First-principles data

Compound & Symmetry & Method & Result \\
\hline
Br6 In1 K2 Rb3 & C2/m & r2SCAN+rVV10 & elastic stiffness C11 39.6 GPa; elastic stiffness C12 5.3 GPa; elastic stiffness C13 6.8 GPa; elastic stiffness C22 27.1 GPa; elastic stiffness C23 19.3 GPa; elastic stiffness C33 26.2 GPa \\
Ca1 Co1 O6 Te1 & C2 & r2SCAN + spin-orbit coupling & MAE density 0.31 MJ/m³; E_MAE 0.21 meV per magnetic atom; net spin magnetization 0.11 T \\